Calculated properties

compound & space group & system & method & remark & result & measured \\
\hline
SrS(100)/SiO$_2$(001) [I$\bar{4}$2d] junction & - & - & r2SCAN+rVV10 with HSE06 band edges & - & valence-band edge of SrS above that of SiO$_2$ 3.07 eV; conduction-band edge of SrS above that of SiO$_2$ -1.34 eV & - \\
Nb$_2$CrMn & Fm$\bar{3}$m & uniaxial strain ∥ [001]: +1% & PBEsol & - & min. optical phonon freq. at Γ (imag. as negative) 228.9 1/cm & - \\
Ga$_2$SiO$_4$F$_2$ & Pnma & at 300 kelvin & r²SCAN & - & a-axis κ$_{ph}$ within one 100 nm crystallite 5.9 W/mK; lattice thermal conductivity κ$_L$ of an individual 100 nm crystallite along the b axis 5.9 W/mK; single-grain lattice thermal conductivity κ$_l$ (c axis, 100 nm grain) 6.3 W/mK & - \\
Cu2RuTe3 & Pm & - & r2SCAN+rVV10 & - & volumetric mass density 8.11 g/cc; E$_{compound}$ − E$_{competing}$ phases 65 meV per atom; E$_{coh}$ per atom 3.92 eV atom⁻¹; DOS at E$_F$ 0.24 per eV per atom & - \\
Ba$_3$AlF$_9$ & Pnma & Y dopant on a Ba site, Wyckoff 4c, x = 0.17, y = 0.25, z = 0.54, in the chemical potential limit that most favors the defect & r2SCAN with HSE06 band edges & further charges may be stable & charge-state +1 formation energy (E$_F$ at the VB maximum) -5.63 eV; charge-state 0 formation energy (E$_F$ at the VB maximum) 2.41 eV; charge-state -1 formation energy (E$_F$ at the VB maximum) 10.44 eV; charge-state -2 formation energy (E$_F$ at the VB maximum) 18.81 eV; charge-state -3 formation energy (E$_F$ at the VB maximum) 27.51 eV & - \\
Sc$_2$Ni$_3$PtGa$_2$ & P3m1 & - & r²SCAN & - & imaginary part of the interband dielectric function at 0.5 eV 85; imaginary part of the interband dielectric function at 0.75 eV 36; imaginary part of the interband dielectric function at 1 eV 22; imaginary part of the interband dielectric function at 1.25 eV 22; imaginary part of the interband dielectric function at 1.5 eV 22; imaginary part of the interband dielectric function at 2 eV 14 & - \\
V$_2$WTi & Fm$\bar{3}$m & external pressure of 3 GPa & r²SCAN & - & N(E) within ~0.2 eV of E$_F$ 1.635 states/eV per atom; mean Fermi velocity ⟨v$_F$⟩ 3.848 10⁵ m/s & - \\
WSi$_2$(101) contact to MnO$_2$(110) & - & - & r2SCAN+rVV10 with HSE06 band edges & this method failed a lab check: a barrier's change between two metals on one substrate & n-type Schottky barrier 0.27 eV; p-type Schottky barrier 1.50 eV & - \\
Pa$_2$TeO$_8$ & C2/m & - & r2SCAN shifted to the HSE06 gap & - & refractive index along the b axis at 589 nm 2.16; refractive index at 589 nm approximately along c* 2.16; refractive index at 589 nm for light polarized at 4° to a 2.33 & - \\
V$_2$CrNi & P4/mmm & - & r²SCAN & - & saturation magnetization 0.41 T; spin polarisation at the Fermi level 42 % & - \\
CaI$_2$ (calcium diiodide) & P$\bar{3}$m1 & - & r2SCAN+rVV10 & - & valence-band separation E$_{v1}$ − E$_{v2}$ 0.17 eV & - \\
ErCoC$_2$ & Amm2 & - & r²SCAN & - & abs. cross section per particle volume (small sphere in water, 400–700 nm) 12 μm²/μm³; abs. cross section per particle volume (small sphere in water, 700–1350 nm) 8.6 μm²/μm³ & - \\
FeRu4Ir4 & I4/mmm & - & r²SCAN & - & iron 3d density of states at the Fermi energy per eV per iron atom 0.90; ruthenium 4d density of states at the Fermi energy per eV per ruthenium atom 1.01; iridium 5d density of states at the Fermi energy per eV per iridium atom 0.81 & - \\
Fe8Al2Si & C2/m & - & r2SCAN + spin-orbit coupling & - & μ₀M_spin 1.73 T & - \\
Ag$_5$In$_2$Ga$_4$ & C2/m & - & r²SCAN & - & bare Drude plasma energy 6.02 eV; unscreened plasma energy (minimum over polarisation directions) 5.63 eV; energy of the lowest plasmon mode 10.98 eV; plasmonic quality factor −ε$_1$/ε$_2$ at 633 nm 1.1; total solar absorptance of an opaque surface 21 %; daylight transmittance of a 10 nm film 17 % & - \\
PtNiCuAl$_3$ & P4mm & - & HSE12 & - & min. optical phonon freq. at Γ (imag. as negative) 92.82 1/cm & - \\
2H beta-gallium(II) selenide(0001) surface & - & Se termination above Ga & r2SCAN+rVV10 & - & perpendicular relaxation of the outermost selenium atoms away from the slab's central plane 0.00 angstrom & - \\
ordered Cd$_{0.4}$Hg$_{0.6}$S$_{0.4}$Se$_{0.6}$ & Cm & - & HSE06 & - & calculated bandgap energy 0.64 eV & - \\
ordered Mg$_{0.5}$Cd$_{0.5}$Te$_{0.25}$Se$_{0.75}$ & C2 & - & r²SCAN & - & volume per atom 29.1 Å3/atom & - \\
Sc$_2$RuPdGa$_4$ & Amm2 & - & r²SCAN & elastically unstable & elastic stiffness constant C$_{44}$ -1.1 GPa; elastic stiffness constant C$_{55}$ 55.4 GPa; elastic stiffness constant C$_{66}$ 73.8 GPa & - \\
PbZn$_3$Se$_2$Te$_2$ & Amm2 & in the unit cell of PbCd$_3$Se$_2$Te$_2$ & AK13 & - & orientationally averaged electronic relative permittivity ε$_r$,∞ 7.261; static refractive index n(0) averaged over directions 2.695 & - \\
Sr$_2$VF$_6$ & P2$_1$/c & - & r2SCAN+U & - & elastic stiffness constant C$_{46}$ 2.1 GPa & - \\
Al$_2$Se$_3$ (aluminium selenide) & Cc & - & r2SCAN+rVV10 & - & E$_{hull}$ 5 meV per atom; E$_{coh}$ per atom 4.11 eV atom⁻¹; volumetric mass density 3.91 g/cc & density = 3.91 g/cm³ (monoclinic); Al2Se3 (phase not stated): cohesive energy = 3.93 eV per atom (heats of formation) \\
CaB2ZrO6 & R-3c & - & HISS+SOC & - & min. optical phonon freq. at Γ (imag. as negative) 61.77 1/cm & - \\